DFT results

[r²SCAN+rVV10] Y8InS4 (space group #87): ratio of absorption cross-section to particle volume for a small sphere suspended in water at wavelengths of 400 to 700 nm = 24 μm²/μm³, ratio of absorption cross-section to particle volume for a small sphere suspended in water at wavelengths of 700 to 1350 nm = 8.3 μm²/μm³
[r2SCAN] Sr2Pt6BP (space group #166): ratio of absorption cross-section to particle volume for a small sphere suspended in water at wavelengths of 400 to 700 nm = 21 μm²/μm³, ratio of absorption cross-section to particle volume for a small sphere suspended in water at wavelengths of 700 to 1350 nm = 5.4 μm²/μm³
[r2SCAN] Mg3Ga2Sn2 (space group C2/m): ratio of absorption cross-section to particle volume for a small sphere suspended in water at wavelengths of 400 to 700 nm = 8.2 μm²/μm³, ratio of absorption cross-section to particle volume for a small sphere suspended in water at wavelengths of 700 to 1350 nm = 4.9 μm²/μm³
[r2SCAN] CaPtZn (space group #63): ratio of absorption cross-section to particle volume for a small sphere suspended in water at wavelengths of 400 to 700 nm = 26 μm²/μm³, ratio of absorption cross-section to particle volume for a small sphere suspended in water at wavelengths of 700 to 1350 nm = 4.5 μm²/μm³
[r2SCAN] Sc3MgIr4 (space group R-3m): ratio of absorption cross-section to particle volume for a small sphere suspended in water at wavelengths of 400 to 700 nm = 23 μm²/μm³, ratio of absorption cross-section to particle volume for a small sphere suspended in water at wavelengths of 700 to 1350 nm = 4.8 μm²/μm³
[r2SCAN] HfTi2P (space group #63): ratio of absorption cross-section to particle volume for a small sphere suspended in water at wavelengths of 400 to 700 nm = 13 μm²/μm³, ratio of absorption cross-section to particle volume for a small sphere suspended in water at wavelengths of 700 to 1350 nm = 4.9 μm²/μm³
[r2SCAN] TaFeNi2 (space group #123): ratio of absorption cross-section to particle volume for a small sphere suspended in water at wavelengths of 400 to 700 nm = 8.5 μm²/μm³, ratio of absorption cross-section to particle volume for a small sphere suspended in water at wavelengths of 700 to 1350 nm = 3.2 μm²/μm³
[r2SCAN] HfRhGa (space group #189): ratio of absorption cross-section to particle volume for a small sphere suspended in water at wavelengths of 400 to 700 nm = 9.1 μm²/μm³, ratio of absorption cross-section to particle volume for a small sphere suspended in water at wavelengths of 700 to 1350 nm = 6.2 μm²/μm³
[r2SCAN] SrCu (space group Pnma): ratio of absorption cross-section to particle volume for a small sphere suspended in water at wavelengths of 400 to 700 nm = 38 μm²/μm³, ratio of absorption cross-section to particle volume for a small sphere suspended in water at wavelengths of 700 to 1350 nm = 6.1 μm²/μm³
[r²SCAN+rVV10] LaSnSb2 (space group #129): ratio of absorption cross-section to particle volume for a small sphere suspended in water at wavelengths of 400 to 700 nm = 14 μm²/μm³, ratio of absorption cross-section to particle volume for a small sphere suspended in water at wavelengths of 700 to 1350 nm = 4.2 μm²/μm³
[r2SCAN] Zr4Cu2In5 (space group #10): ratio of absorption cross-section to particle volume for a small sphere suspended in water at wavelengths of 400 to 700 nm = 13 μm²/μm³, ratio of absorption cross-section to particle volume for a small sphere suspended in water at wavelengths of 700 to 1350 nm = 4.6 μm²/μm³
[r²SCAN+rVV10] La6Ge2PSe3 (space group #12): ratio of absorption cross-section to particle volume for a small sphere suspended in water at wavelengths of 400 to 700 nm = 13 μm²/μm³, ratio of absorption cross-section to particle volume for a small sphere suspended in water at wavelengths of 700 to 1350 nm = 7.5 μm²/μm³
[r2SCAN] CaAg8 (space group #139): ratio of absorption cross-section to particle volume for a small sphere suspended in water at wavelengths of 400 to 700 nm = 41 μm²/μm³, ratio of absorption cross-section to particle volume for a small sphere suspended in water at wavelengths of 700 to 1350 nm = 1.8 μm²/μm³
[r2SCAN] YTi4N6 (space group #63): ratio of absorption cross-section to particle volume for a small sphere suspended in water at wavelengths of 400 to 700 nm = 5.2 μm²/μm³, ratio of absorption cross-section to particle volume for a small sphere suspended in water at wavelengths of 700 to 1350 nm = 8.1 μm²/μm³
[r2SCAN] Zr2Se (space group #58): ratio of absorption cross-section to particle volume for a small sphere suspended in water at wavelengths of 400 to 700 nm = 15 μm²/μm³, ratio of absorption cross-section to particle volume for a small sphere suspended in water at wavelengths of 700 to 1350 nm = 4.9 μm²/μm³
[r2SCAN] Rh5SnP (space group #123): ratio of absorption cross-section to particle volume for a small sphere suspended in water at wavelengths of 400 to 700 nm = 13 μm²/μm³, ratio of absorption cross-section to particle volume for a small sphere suspended in water at wavelengths of 700 to 1350 nm = 5.0 μm²/μm³
[r²SCAN+rVV10] Ba10Sb4O3 (space group I4/mmm): ratio of absorption cross-section to particle volume for a small sphere suspended in water at wavelengths of 400 to 700 nm = 9.8 μm²/μm³, ratio of absorption cross-section to particle volume for a small sphere suspended in water at wavelengths of 700 to 1350 nm = 12 μm²/μm³
[r2SCAN] TiNb6Au (space group #38): ratio of absorption cross-section to particle volume for a small sphere suspended in water at wavelengths of 400 to 700 nm = 13 μm²/μm³, ratio of absorption cross-section to particle volume for a small sphere suspended in water at wavelengths of 700 to 1350 nm = 3.3 μm²/μm³
[r2SCAN] FePd5Au2 (space group #139): ratio of absorption cross-section to particle volume for a small sphere suspended in water at wavelengths of 400 to 700 nm = 17 μm²/μm³, ratio of absorption cross-section to particle volume for a small sphere suspended in water at wavelengths of 700 to 1350 nm = 3.9 μm²/μm³
[r2SCAN] Sc3C2Sb (space group #194): ratio of absorption cross-section to particle volume for a small sphere suspended in water at wavelengths of 400 to 700 nm = 17 μm²/μm³, ratio of absorption cross-section to particle volume for a small sphere suspended in water at wavelengths of 700 to 1350 nm = 7.1 μm²/μm³
[r2SCAN] YMg2Ni (space group #63): ratio of absorption cross-section to particle volume for a small sphere suspended in water at wavelengths of 400 to 700 nm = 19 μm²/μm³, ratio of absorption cross-section to particle volume for a small sphere suspended in water at wavelengths of 700 to 1350 nm = 5.5 μm²/μm³
[r2SCAN] Hf3Au2In3 (space group #189): ratio of absorption cross-section to particle volume for a small sphere suspended in water at wavelengths of 400 to 700 nm = 15 μm²/μm³, ratio of absorption cross-section to particle volume for a small sphere suspended in water at wavelengths of 700 to 1350 nm = 3.7 μm²/μm³
[r²SCAN+rVV10] SrY6Te8 (space group #225): ratio of absorption cross-section to particle volume for a small sphere suspended in water at wavelengths of 400 to 700 nm = 7.9 μm²/μm³, ratio of absorption cross-section to particle volume for a small sphere suspended in water at wavelengths of 700 to 1350 nm = 23 μm²/μm³
[r2SCAN] LaNi3Zn9 (space group #12): ratio of absorption cross-section to particle volume for a small sphere suspended in water at wavelengths of 400 to 700 nm = 15 μm²/μm³, ratio of absorption cross-section to particle volume for a small sphere suspended in water at wavelengths of 700 to 1350 nm = 5.0 μm²/μm³